PtPd2Sr4 (No. 166) was studied in r2SCAN, where its ΔE_hull equals 76 meV/atom, its crystal binding energy relative to isolated atoms equals 3.59 eV/atom, its electronic density of states at the Fermi level N(EF) equals 0.41 per eV per atom, its unrenormalized Sommerfeld coefficient γ0 equals 6.72 mJ/(mol K²), its ρ equals 6.17 g/cm3 and its formation energy per atom including spin-orbit coupling equals -0.554 eV/atom. Within r2SCAN, MgPdAl3 (Pnma) is found to have a ΔE_hull of 61 meV/atom, a crystal binding energy relative to isolated atoms of 3.70 eV/atom, an electronic density of states at the Fermi level N(EF) of 0.27 per eV per atom, an unrenormalized Sommerfeld coefficient γ0 of 3.20 mJ/(mol K²) and a ρ of 4.00 g/cm3. Within r2SCAN, Mg3Ba4 (No. 139) is found to have a ΔE_hull of 60 meV/atom, a crystal binding energy relative to isolated atoms of 1.90 eV/atom, an electronic density of states at the Fermi level N(EF) of 0.84 per eV per atom, an unrenormalized Sommerfeld coefficient γ0 of 13.86 mJ/(mol K²) and a ρ of 3.19 g/cm3. Within r2SCAN, Pa3Pu2O9 (I-4m2) is found to have a ΔE_hull of 29 meV/atom, a crystal binding energy relative to isolated atoms of 7.36 eV/atom, an electronic density of states at the Fermi level N(EF) of 0.42 per eV per atom, an unrenormalized Sommerfeld coefficient γ0 of 13.9 mJ/(mol K²), a ρ of 10.85 g/cm3 and a formation energy per atom including spin-orbit coupling of -3.707 eV/atom. Cu2ScY (No. 123) was studied in r2SCAN, where its ΔE_hull equals 43 meV/atom, its crystal binding energy relative to isolated atoms equals 4.20 eV/atom, its electronic density of states at the Fermi level N(EF) equals 0.57 per eV per atom, its unrenormalized Sommerfeld coefficient γ0 equals 5.40 mJ/(mol K²) and its ρ equals 5.74 g/cm3. CuNiCaP2 (No. 119) was studied in r2SCAN, where its ΔE_hull equals 8 meV/atom, its crystal binding energy relative to isolated atoms equals 4.27 eV/atom, its electronic density of states at the Fermi level N(EF) equals 0.25 per eV per atom, its unrenormalized Sommerfeld coefficient γ0 equals 2.90 mJ/(mol K²) and its ρ equals 5.09 g/cm3. Within r2SCAN, InZn8Ag4 (No. 25) is found to have a ΔE_hull of 51 meV/atom, a crystal binding energy relative to isolated atoms of 1.97 eV/atom, an electronic density of states at the Fermi level N(EF) of 0.24 per eV per atom, an unrenormalized Sommerfeld coefficient γ0 of 7.3 mJ/(mol K²) and a ρ of 8.35 g/cm3. Sn4Pt4Y3 (No. 71) was studied in r2SCAN, where its ΔE_hull equals 175 meV/atom, its crystal binding energy relative to isolated atoms equals 5.28 eV/atom, its electronic density of states at the Fermi level N(EF) equals 0.40 per eV per atom, its unrenormalized Sommerfeld coefficient γ0 equals 10.3 mJ/(mol K²), its ρ equals 10.45 g/cm3 and its formation energy per atom including spin-orbit coupling equals -0.879 eV/atom. Within r2SCAN, Ti4FeIr3 (I4/mmm) is found to have a ΔE_hull of 22 meV/atom, a crystal binding energy relative to isolated atoms of 6.39 eV/atom, an electronic density of states at the Fermi level N(EF) of 0.49 per eV per atom, an unrenormalized Sommerfeld coefficient γ0 of 9.36 mJ/(mol K²), a ρ of 11.71 g/cm3 and a formation energy per atom including spin-orbit coupling of -0.789 eV/atom. Au2Ag6Pd (No. 12) was studied in r2SCAN, where its ΔE_hull equals 45 meV/atom, its crystal binding energy relative to isolated atoms equals 3.17 eV/atom, its electronic density of states at the Fermi level N(EF) equals 0.26 per eV per atom, its unrenormalized Sommerfeld coefficient γ0 equals 5.49 mJ/(mol K²), its ρ equals 12.34 g/cm3 and its formation energy per atom including spin-orbit coupling equals -0.035 eV/atom. Cu2La4N (No. 139) was studied in r2SCAN, where its ΔE_hull equals 68 meV/atom, its crystal binding energy relative to isolated atoms equals 4.52 eV/atom, its electronic density of states at the Fermi level N(EF) equals 0.91 per eV per atom, its unrenormalized Sommerfeld coefficient γ0 equals 14.98 mJ/(mol K²) and its ρ equals 6.31 g/cm3. Ag3Pt2La2 (No. 12) was studied in r2SCAN, where its ΔE_hull equals 58 meV/atom, its crystal binding energy relative to isolated atoms equals 4.65 eV/atom, its electronic density of states at the Fermi level N(EF) equals 0.44 per eV per atom, its unrenormalized Sommerfeld coefficient γ0 equals 7.21 mJ/(mol K²), its ρ equals 10.6 g/cm3 and its formation energy per atom including spin-orbit coupling equals -0.653 eV/atom. Within r2SCAN, Sr3Ca7Ga4 (C2/m) is found to have a ΔE_hull of 59 meV/atom, a crystal binding energy relative to isolated atoms of 2.52 eV/atom, an electronic density of states at the Fermi level N(EF) of 0.54 per eV per atom, an unrenormalized Sommerfeld coefficient γ0 of 17.9 mJ/(mol K²) and a ρ of 2.90 g/cm3. Within r2SCAN, In6YLa (No. 123) is found to have a ΔE_hull of 3 meV/atom, a crystal binding energy relative to isolated atoms of 3.37 eV/atom, an electronic density of states at the Fermi level N(EF) of 0.51 per eV per atom, an unrenormalized Sommerfeld coefficient γ0 of 9.60 mJ/(mol K²) and a ρ of 7.37 g/cm3. Ba4IrAg (C2/c) was studied in r2SCAN, where its ΔE_hull equals 57 meV/atom, its crystal binding energy relative to isolated atoms equals 3.21 eV/atom, its electronic density of states at the Fermi level N(EF) equals 0.39 per eV per atom, its unrenormalized Sommerfeld coefficient γ0 equals 5.52 mJ/(mol K²), its ρ equals 5.79 g/cm3 and its formation energy per atom including spin-orbit coupling equals -0.166 eV/atom. Within r2SCAN, SnPdZr4 (No. 124) is found to have a ΔE_hull of 79 meV/atom, a crystal binding energy relative to isolated atoms of 5.47 eV/atom, an electronic density of states at the Fermi level N(EF) of 0.97 per eV per atom, an unrenormalized Sommerfeld coefficient γ0 of 13.74 mJ/(mol K²), a ρ of 7.54 g/cm3 and a formation energy per atom including spin-orbit coupling of -0.449 eV/atom. Within r2SCAN, Ce4Ga2O4S5 (P1) is found to have a ΔE_hull of 43 meV/atom, a crystal binding energy relative to isolated atoms of 5.69 eV/atom, an electronic density of states at the Fermi level N(EF) of 0.75 per eV per atom, an unrenormalized Sommerfeld coefficient γ0 of 26.7 mJ/(mol K²) and a ρ of 5.45 g/cm3. Within r2SCAN, ScZrZnGa (F-43m) is found to have a ΔE_hull of 86 meV/atom, a crystal binding energy relative to isolated atoms of 3.99 eV/atom, an electronic density of states at the Fermi level N(EF) of 0.33 per eV per atom, an unrenormalized Sommerfeld coefficient γ0 of 3.16 mJ/(mol K²) and a ρ of 6.13 g/cm3. Ni2Zr3Sc2 (No. 12) was studied in r2SCAN, where its ΔE_hull equals 66 meV/atom, its crystal binding energy relative to isolated atoms equals 5.16 eV/atom, its electronic density of states at the Fermi level N(EF) equals 1.01 per eV per atom, its unrenormalized Sommerfeld coefficient γ0 equals 16.66 mJ/(mol K²) and its ρ equals 5.77 g/cm3. Within r2SCAN, Sc3Rh4Al (R-3m) is found to have a ΔE_hull of 21 meV/atom, a crystal binding energy relative to isolated atoms of 5.78 eV/atom, an electronic density of states at the Fermi level N(EF) of 0.18 per eV per atom, an unrenormalized Sommerfeld coefficient γ0 of 3.36 mJ/(mol K²) and a ρ of 7.60 g/cm3. La4Ir2Ag (R-3m) was studied in r²SCAN+rVV10, where its ΔE_hull equals 67 meV/atom, its crystal binding energy relative to isolated atoms equals 5.58 eV/atom, its electronic density of states at the Fermi level N(EF) equals 0.73 per eV per atom, its unrenormalized Sommerfeld coefficient γ0 equals 11.97 mJ/(mol K²), its ρ equals 8.09 g/cm3 and its formation energy per atom including spin-orbit coupling equals -0.511 eV/atom. Within r2SCAN, AlIr5Ti2B2 (No. 127) is found to have a ΔE_hull of 71 meV/atom, a crystal binding energy relative to isolated atoms of 6.92 eV/atom, an electronic density of states at the Fermi level N(EF) of 0.41 per eV per atom, an unrenormalized Sommerfeld coefficient γ0 of 9.6 mJ/(mol K²), a ρ of 14.35 g/cm3 and a formation energy per atom including spin-orbit coupling of -0.798 eV/atom. Within r²SCAN+rVV10, AuH3SBr3 (No. 7) is found to have a ΔE_hull of 0.0 meV/atom, a crystal binding energy relative to isolated atoms of 2.53 eV/atom, an electronic density of states at the Fermi level N(EF) of 0.06 per eV per atom, an unrenormalized Sommerfeld coefficient γ0 of 1.20 mJ/(mol K²), a ρ of 4.82 g/cm3 and a formation energy per atom including spin-orbit coupling of -0.229 eV/atom. Within r²SCAN+rVV10, Zr3SbS8 (No. 166) is found to have a ΔE_hull of 57 meV/atom, a crystal binding energy relative to isolated atoms of 5.15 eV/atom, an electronic density of states at the Fermi level N(EF) of 0.15 per eV per atom, an unrenormalized Sommerfeld coefficient γ0 of 4.3 mJ/(mol K²), a ρ of 3.82 g/cm3 and a formation energy per atom including spin-orbit coupling of -1.369 eV/atom. Within r2SCAN, Ba2RhIr3Sn4 (P-4m2) is found to have a ΔE_hull of 6 meV/atom, a crystal binding energy relative to isolated atoms of 4.93 eV/atom, an electronic density of states at the Fermi level N(EF) of 0.65 per eV per atom, an unrenormalized Sommerfeld coefficient γ0 of 15.3 mJ/(mol K²), a ρ of 10.18 g/cm3 and a formation energy per atom including spin-orbit coupling of -0.520 eV/atom. Within r2SCAN, RuZr2Si2 (No. 127) is found to have a ΔE_hull of 30 meV/atom, a crystal binding energy relative to isolated atoms of 6.36 eV/atom, an electronic density of states at the Fermi level N(EF) of 0.32 per eV per atom, an unrenormalized Sommerfeld coefficient γ0 of 3.80 mJ/(mol K²) and a ρ of 6.78 g/cm3. Ga2PtPdBa (No. 119) was studied in r2SCAN, where its ΔE_hull equals 47 meV/atom, its crystal binding energy relative to isolated atoms equals 4.28 eV/atom, its electronic density of states at the Fermi level N(EF) equals 0.45 per eV per atom, its unrenormalized Sommerfeld coefficient γ0 equals 5.35 mJ/(mol K²), its ρ equals 8.76 g/cm3 and its formation energy per atom including spin-orbit coupling equals -0.769 eV/atom. CoSc3As2 (No. 62) was studied in r2SCAN, where its ΔE_hull equals 69 meV/atom, its crystal binding energy relative to isolated atoms equals 4.85 eV/atom, its electronic density of states at the Fermi level N(EF) equals 0.33 per eV per atom, its unrenormalized Sommerfeld coefficient γ0 equals 4.62 mJ/(mol K²) and its ρ equals 5.27 g/cm3. Within r2SCAN, VRuRh (P3m1) is found to have a ΔE_hull of 45 meV/atom, a crystal binding energy relative to isolated atoms of 5.78 eV/atom, an electronic density of states at the Fermi level N(EF) of 0.58 per eV per atom, an unrenormalized Sommerfeld coefficient γ0 of 4.08 mJ/(mol K²) and a ρ of 10.48 g/cm3. SnAu2MgSr (No. 119) was studied in r2SCAN, where its ΔE_hull equals 74 meV/atom, its crystal binding energy relative to isolated atoms equals 3.38 eV/atom, its electronic density of states at the Fermi level N(EF) equals 0.56 per eV per atom, its unrenormalized Sommerfeld coefficient γ0 equals 6.55 mJ/(mol K²), its ρ equals 8.59 g/cm3 and its formation energy per atom including spin-orbit coupling equals -0.673 eV/atom. Within r²SCAN+rVV10, BiFeYLa2 (No. 123) is found to have a ΔE_hull of 189 meV/atom, a crystal binding energy relative to isolated atoms of 4.43 eV/atom, an electronic density of states at the Fermi level N(EF) of 0.68 per eV per atom, an unrenormalized Sommerfeld coefficient γ0 of 8.00 mJ/(mol K²), a ρ of 7.58 g/cm3 and a formation energy per atom including spin-orbit coupling of -0.354 eV/atom. Within r2SCAN, Mn2FeAl (Pmmm) is found to have a ΔE_hull of 29 meV/atom, a crystal binding energy relative to isolated atoms of 3.84 eV/atom, an electronic density of states at the Fermi level N(EF) of 0.49 per eV per atom, an unrenormalized Sommerfeld coefficient γ0 of 4.64 mJ/(mol K²) and a ρ of 6.02 g/cm3.